r²SCAN+rVV10 predicts that Y2SnAs (Cmcm) has a DOS at EF of 0.35 per eV per atom.